Computed values

According to r²SCAN, AsBGe2 (I-42d, #122) has a harmonic average of the effective mass of holes over crystal directions of 0.181 m_e.
At the r2SCAN+rVV10 level, C19H7BF10O (P-1) shows an E_above_hull of 428 meV atom⁻¹, a cohesive energy of the solid of 5.33 eV per atom and a density ρ of 1.92 g/cm³.
According to r2SCAN+rVV10, corrected for spin-orbit coupling, double perovskite Ba2MgO6W (Fm-3m, #225) has a heat of formation of -3.1 eV per atom.
According to r²SCAN, Ti6Sb2P (P-62m) has a modulus of rigidity of 61.1 GPa, a modulus of elasticity of 159 GPa, a Poisson's ratio of 0.30, a density ρ of 5.96 g/cm³, a bulk modulus of elasticity of 130 GPa and a Ranganathan–Ostoja-Starzewski anisotropy index of 0.16.